Compound & Symmetry & Theory & Remark & Result \\
\hline
Rh6In5Ga & Cmmm & DFT-r2SCAN & - & unit cell volume 383.8 Å³; number of formula units Z 2; volume per atom 15.99 Å³ \\
Sr2CaReO6 & P21/c & DFT-r2SCAN & - & conventional cell volume 275.2 Å³; number of atoms in the cell 20 \\
fluorite-type PtAl2 & Fm-3m, cubic & DFT-r2SCAN & - & conventional cell volume 205.8 Å³; number of atoms in the cell 12 \\
PbZn4Te5 & I4/mmm, tetragonal & SCAN & - & unit cell volume 510.1 Å³; number of formula units Z 2 \\
Mn10FeOs & P1 & DFT-r2SCAN & - & unit-cell volume 128.5 Å³; number of atoms in the cell 12 \\
SiGe2S6 & Fdd2, orthorhombic & DFT-r2SCAN & doubtful: two programs disagree under PBEsol & conventional cell volume (Z = 8) 1977 Å³ \\
Sc3Au4Zn2 & Amm2, orthorhombic & DFT-r2SCAN & - & volume of the unit cell (Z = 2) 330.7 Å³; volume per atom 18.37 Å³ \\
MgScCu2 & P6_3/mmc, hexagonal & DFT-r2SCAN & - & unit cell volume (Z = 2) 132.3 Å³ \\